Computed values

Task: estimate the DFT-r2SCAN result for Rh3TmB2 in P6/mmm, #191.
Answer: volume 12.9 Å³/atom

Q: What does r2SCAN+U give for Cr2Mn2Li3O8 in P-1, #2?
A: The electron density-of-states effective mass is 1.4 m_e, the electron effective density of states (Nc) at 300 K is 4.1e+19 cm⁻³, the splitting between the lowest CB and the next like-spin CB is 0.38 eV, the separation between the spin-up and spin-down conduction band minima is 0.81 eV, the effective hole mass is 1.7 m_e and the density-of-states mass md* for holes is 1.3 m_e.

Task: estimate the r2SCAN+rVV10 result for Bi2Ba5O2 in P4/mmm, #123.
Answer: average on-site force constant of Ba 61 N/m, average on-site force constant of Bi 54 N/m and average on-site force constant of O 59 N/m

Q: What does DFT-r2SCAN give for Sn4CuPd3Ca2 in P-4m2, #115?
A: The ε1 at 633 nm is -11 and the absorptive part ε2 of the complex permittivity for 633 nm light is 8.9.

Task: estimate the DFT-r2SCAN result for Sn3Ag4MgSr2 in P-4m2, #115.
Answer: Mg quadrupolar coupling constant CQ (absolute value) 3.35 MHz and max. NQR freq. (Mg) 1.00 MHz

Task: estimate the DFT-r2SCAN result for HgCu2SiTe2S2 in C2, #5.
Answer: B0 64 GPa

Task: estimate the DFT-r2SCAN result for CdNaRb2F6 in Fm-3m, #225.
Answer: heat of formation -2.56 eV/atom

Task: estimate the r2SCAN+U+rVV10 result for the (11-26) surface of LiNiF6 in R-3.
Answer: E_vac − EF 9.13 eV

Q: What does r2SCAN+rVV10 with HSE06 band edges give for interstitial W in WO2Cl2 in Pmc21?
A: The number of singly occupied orbitals in the +5 charge state is 1, the number of singly occupied orbitals in the +4 charge state is 2 and the number of singly occupied orbitals in the +3 charge state is 1.

Task: estimate the DFT-PBEsol result for Cd6S5Se in R3m, #160 (under 1 GPa).
Answer: volume 25.0 Å³/atom

Task: estimate the r2SCAN+rVV10 shifted to the HSE06 gap result for C10H10CuN2O4 in P-1, #2.
Answer: threshold energy for direct absorption of 1 per micrometer 4.28 eV, calculated excess of the optical onset over the energy gap 0.41 eV, α_direct at λ = 589 nm 0.00 per μm and maximum theoretical PV efficiency for a 0.5-micrometer-thick absorber (direct absorption only) 0.0 %

Task: estimate the RPBE result for YAH (AlYO3).
Answer: heat of formation -3.04 eV/atom
Measurements on AlYO3 (perovskite, Pnma) find a formation enthalpy of -1813.4 kJ/mol (298 K).

Q: What does DFT-HSE06 give for GaScRbF7 in Amm2, #38 (remark: doubtful)?
A: The hole effective mass (harmonic mean over directions) is 7.754 m_e.

Task: estimate the DFT-r2SCAN result for W3FeV4 in Im-3m, #229 (+5.4% shear deformation between [110] and [001]).
Answer: frequency of the lowest Γ-point optical mode (negative values denote imaginary frequencies) 138.1 cm^-1

Task: estimate the DFT-r2SCAN result for PdIrRu in P3m1, #156.
Answer: calculated bandgap 0.00 eV

Q: What does DFT-r2SCAN give for SnGaIn6 in P-1, #2?
A: The DOS at EF with SOC is 0.42 per eV per atom.